DFT results

C10H20O2 (P21) by HSE06 → calculated Eg 7.2 eV